Calculated properties

According to r2SCAN with HSE06 band edges, Si_As in GaAs has an acceptor ionization energy (0/-) of 0.03 eV and a (0/-) CTL below the CBM of 1.32 eV. Experiment gives GaAs (F-43m) a defect level above the valence band of 0.03 eV (for Si, acceptor, on As site) and a defect level above the valence band of 0.035 eV (for Si, simple acceptor).
According to HSE06 hybrid DFT, Cu_Si in Tb3CuSiSe7 in P63, No. 173 (remark: 4f levels left out) has a (-/2-) CTL above the VBM of 0.75 eV, a (-/2-) CTL below the CBM of 1.60 eV, a (2-/3-) CTL above the VBM of 1.20 eV and a (2-/3-) CTL below the CBM of 1.15 eV.
At the r2SCAN with HSE06 band edges level, Li_Ta in β-Li3TaO4 shows a (3+/2+) CTL above the VBM of 0.84 eV, a (3+/2+) CTL below the CBM of 5.37 eV, a (2+/+) CTL above the VBM of 1.27 eV, a (2+/+) CTL below the CBM of 4.94 eV, a (-/2-) CTL above the VBM of 2.52 eV and a (-/2-) CTL below the CBM of 3.70 eV.
At the DD-RSH-CAM level, F_Se in γ-InSe (Wyck. 3a, frac. coords. 0 0 0.28) shows a (+/0) CTL above the VBM of 1.05 eV, a donor ionization energy (+/0) of 0.39 eV, an acceptor ionization energy (0/-) of 1.10 eV and a (0/-) CTL below the CBM of 0.34 eV.
At the r2SCAN+rVV10 with HSE06 band edges level, Mg_In in Zn3In2Se6 in R3, No. 146 (Wyck. 3a, frac. coords. 0 0 0.16) (remark: further charges may be stable) shows an acceptor ionization energy (0/-) of 0.41 eV and a (0/-) CTL below the CBM of 1.47 eV.
According to PBE0, C on Si's site next to interstitial O in α-quartz SiO2 in P3221 (remark: C_Si–O_i(-2) is lower with its parts further apart) has a (0/2-) CTL above the VBM of 5.20 eV.
According to r2SCAN with HSE06 band edges, Se_As in GeAs2O4 in P21/c, No. 14 (crystallographic site 4e, x/a = 0.38, y/b = 0.14, z/c = -0.0) has a (+/-) CTL above the VBM of 1.62 eV, a (+/-) CTL below the CBM of 2.36 eV, a (-/3-) CTL above the VBM of 1.88 eV and a (-/3-) CTL below the CBM of 2.10 eV.
According to HSE06 hybrid DFT, V_Mg in columbite-type MgNb2O6 (remark: further charges may be stable) has a (+/2-) CTL above the VBM of 1.47 eV and a (+/2-) CTL below the CBM of 3.84 eV.